DFT results

NaGaSeS (I212121) / r2SCAN+rVV10 / hole mass (along c) 0.41 m_e / hole mass (along a) 1.1 m_e / hole mass (along b) 1.2 m_e